First-principles data

Formula & Space group & Functional & Remark & Energy of mixing from MoN and TiN in the Pm-3m structure [meV/atom] \\
\hline
Ti2MoN3 & P4/mmm & LDA & doubtful: it includes the strain energy of another functional's geometry & -18.65 \\